Simulation summary

Y3Pt4Ga2 (C2/m, #12) | r2SCAN meta-GGA | ε2^inter(3 eV) 9.5 | ε2^inter(5 eV) 8.9
Sc12NiIn3 (P4/mmm, #123) | r2SCAN meta-GGA | number of interstitial electrons per formula unit 0.63
CsMgMoF6 (Imma, #74) | r2SCAN+U | average volume per atom 16.5 Å^3/atom
Ir4S3OCl4 (P3m1) | rVV10 | calculated energy gap 1.08 eV